DFT results

| Formula | Theory | Remark | Inverse interfacial capacitance density in the static limit [m²/F] | Interface contribution to EOT (relaxed ions) [angstrom] |
|---|---|---|---|---|
| hafnium oxide (210) (Pca2$_1$) on top of dimolybdenum nitride (101) (I4$_1$/amd), which rearranged | r²SCAN+rVV10 | an idealized interface; this method failed its lab check | 0.4 | 0.1 |
| zirconia(111) (Fm-3m) (distorted by relaxation) on top of palladium(111) (Fm-3m) | r²SCAN+rVV10 | it rests on a soft mode; an idealized interface; this method failed its lab check | 0.8 | 0.3 |
| P42/mnm MgF2(110) on Fm-3m NbN(100) | r²SCAN+rVV10 | an idealized interface; this method failed its lab check | -3.9 | -1.3 |
| boron nitride (110) (F-43m) on top of silver(110) (Fm-3m) | r²SCAN+rVV10 | an idealized interface; this method failed its lab check | -2.3 | -0.8 |
| zirconia(001) (P4$_2$/nmc) on top of copper(100) (Fm-3m) | r²SCAN+rVV10 | an idealized interface; this method failed its lab check | 1.2 | 0.4 |